Q: What does PET-OMAD-S (machine-learned potential) give for Ba<sub>2</sub>AuAs (R3m)?
A: The VRH shear modulus G is 11.49 GPa, the Young's modulus (Voigt–Reuss–Hill average) is 30.06 GPa, the relative energy E<sub>rel</sub> (reference: Fm-3m structure) is 76.36 meV/atom, the Voigt-Reuss-Hill Poisson ratio ν<sub>VRH</sub> is 0.308, the longitudinal sound velocity v<sub>l</sub> (polycrystalline) is 2.575 km/s and the polycrystalline shear wave velocity is 1.356 km/s.

Task: estimate the PET-OMat-S (machine-learned potential) result for NbPd<sub>2</sub>P<sub>2</sub> (P-3m1).
Answer: VRH shear modulus G 53.12 GPa, Young's modulus (Voigt–Reuss–Hill average) 143.3 GPa, second-order elastic constant C<sub>11</sub> 232.4 GPa, second-order elastic constant C<sub>12</sub> 138.5 GPa, second-order elastic constant C<sub>13</sub> 121.2 GPa and second-order elastic constant C<sub>33</sub> 201.7 GPa

Task: estimate the PET-OMat-S (machine-learned potential) result for TiNb<sub>4</sub> (R-3m).
Answer: VRH shear modulus G 20.66 GPa, Young's modulus (Voigt–Reuss–Hill average) 59.28 GPa, second-order elastic constant C<sub>11</sub> 175.6 GPa, second-order elastic constant C<sub>12</sub> 134.1 GPa, second-order elastic constant C<sub>13</sub> 141.0 GPa and second-order elastic constant C<sub>33</sub> 186.4 GPa

Q: What does DFT-LDA give for Sb<sub>2</sub>BiPTe<sub>2</sub>Se<sub>4</sub> (Cm)?
A: The VRH shear modulus G is 20.67 GPa, the Young's modulus (Voigt–Reuss–Hill average) is 51.25 GPa, the ω<sub>max</sub>(Γ) of the simulation cell is 322.2 cm⁻¹ and the Voigt-Reuss-Hill Poisson ratio ν<sub>VRH</sub> is 0.240.